We ran r2SCAN+rVV10 on CsCdP (space group No. 129) and found that its cell volume is 174.4 Å³, its number of formula units Z is 2 and its volume per atom is 29.06 Å³. When W3NbSe2Te6 (space group Pm) is calculated with PBE+D3(BJ), the cell volume (12 atoms) is 285.1 Å³. We ran PBEsol on VNbO4 (space group P-4m2) and found that its cell volume (Z = 1) is 58.84 Å³ and its volume per atom is 9.807 Å³. We ran PBE on cubic PbTiO3 and found that its cell volume is 62.50 Å³ and its number of atoms in the cell is 5. When InF3 (space group No. 167) is calculated with MACE-MPA-0 (machine-learned potential), the cell volume (hexagonal axes) is 390.8 Å³ and the number of atoms in the cell is 24. We ran PBEsol on TiW3N4 (space group No. 187) and found that its cell volume is 78.69 Å³ and its number of formula units Z is 1. When Y4Sb2PTe (space group No. 10) is calculated with r2SCAN+rVV10, the cell volume is 220.7 Å³ and the number of atoms in the cell is 8. When NaSbO2 (space group Pca21) is calculated with r2SCAN+rVV10, the cell volume is 266.2 Å³ and the number of formula units Z is 4. When Sr4RhTaO8 (space group No. 65) is calculated with r2SCAN, the cell volume is 394.0 Å³ and the number of formula units Z is 2. When SrLaZnRuO6 (space group No. 4) is calculated with r2SCAN, the cell volume (20 atoms) is 247.8 Å³. We ran PBE on PbHfO3 (space group Imma) and found that its cell volume (20 atoms) is 282.7 Å³ and its volume per atom is 14.14 Å³. We ran r2SCAN+rVV10 on K4Re2OCl10 (space group No. 139) and found that its cell volume is 851.0 Å³, its number of atoms in the cell is 34 and its volume per atom is 25.03 Å³. We ran r2SCAN on NaLu2Se3 (space group P63/mmc) and found that its cell volume (12 atoms) is 286.0 Å³. We ran HSE06+D3 on S (space group P3221) and found that its cell volume (9 atoms) is 241.6 Å³. We ran rSCAN on Ca3CTe (space group Pm-3m) and found that its cell volume (5 atoms) is 125.9 Å³. When LaAlSeS (space group No. 6) is calculated with TPSS, the cell volume (Z = 2) is 184.3 Å³ and the volume per atom is 23.04 Å³. When Ca11ZrC24 (space group No. 12) is calculated with r2SCANh, the cell volume (Z = 4) is 2256 Å³. When Al5InGa2Te4Se4 (space group No. 6) is calculated with r2SCAN+D3(BJ), the cell volume is 452.8 Å³ and the number of atoms in the cell is 16. When CsIn4I5 (space group I4/m) is calculated with LDA, the cell volume (Z = 2) is 816.5 Å³ and the volume per atom is 40.82 Å³. We ran PBEsol on CaCe2O4 (space group No. 227) and found that its cell volume is 962.8 Å³ and its number of atoms in the cell is 56. When LiMg2NTe (space group No. 123) is calculated with r2SCAN, the cell volume is 79.26 Å³, the number of atoms in the cell is 5 and the volume per atom is 15.85 Å³. When BiZrNbO6 (space group Pna21) is calculated with HSEsol, the cell volume (Z = 4) is 465.5 Å³ and the volume per atom is 12.93 Å³. We ran r2SCAN+rVV10 on Cr2SnTe5 (space group No. 143) and found that its cell volume is 2043 Å³ and its number of formula units Z is 9. We ran PBEsol on Mg4Te3Se (space group No. 221) and found that its cell volume is 195.7 Å³, its number of formula units Z is 1 and its volume per atom is 24.47 Å³.